Simulation summary

rhombohedral Ni₇Fe₂Tb₃ (space group No. 166) was studied in DFT (r2SCAN) (remark: 4f moments left out), where its magnetic moment per formula unit equals 0.00 μB.
tetragonal Pd₆FeTa (space group No. 123) was studied in DFT (r2SCAN), where its magnetic moment per formula unit equals 0.00 μB.
Within r2SCAN+rVV10, monoclinic CoW₂MgP₄ (space group No. 11) is found to have a magnetic moment of 0.00 μB/formula unit.
elpasolite VNaCs₂Cl₆ was studied in DFT-PBE, where its magnetic moment equals 2.0 μB per formula unit.
orthorhombic Ga₂MnSi₃ (space group No. 65) was studied in DFT (r2SCAN), where its magnetic moment per formula unit equals 0.15 μB.
trigonal HfPtS₄ (space group No. 164) was studied in r2SCAN+rVV10, where its total moment μ_tot equals 0.00 μB per formula unit.
Li6Ca3Mg2O8 (space group R-3m) was studied in DFT (r2SCAN), where its total spin moment per formula unit equals 0.00 μB.
Within DFT-PBEsol, tetragonal Nb₂Zr₂NaGe₂O (space group No. 129) is found to have a magnetic moment per formula unit of 0.00 μB.
orthorhombic chromium(III) oxychloride (CrOCl) (space group No. 59) was studied in LDA+U, where its magnetic moment equals 3.0 μB per formula unit.
rhombohedral WSrF₆ (space group No. 148) was studied in r2SCAN+U, where its total magnetic moment per formula unit equals 2.0 μB.
Within r2SCAN+rVV10, trigonal Pd₇K₂Sb₂ (space group No. 150) is found to have a magnetic moment per formula unit of 0.00 μB.
cubic Zr₄Ge₃ (space group No. 220) was studied in DFT (r2SCAN), where its total magnetic moment per formula unit equals 0.00 μB.
Within DFT (r2SCAN), hexagonal Ta₆Th₂O₁₉ (space group No. 193) is found to have a total spin moment of 0.00 μB/formula unit.
Within DFT (r2SCAN), tetragonal Al₂Os₂Y₂B (space group No. 139) is found to have a total magnetic moment per formula unit of 0.70 μB.
Within optB86b-vdW, zinc metagermanate ilmenite is found to have a magnetic moment of 0.00 μB per formula unit.
Within DFT (r2SCAN), cubic Ni₆Dy₃Si₂ (space group No. 229) (remark: 4f moments left out) is found to have a magnetic moment of 0.00 μB per formula unit.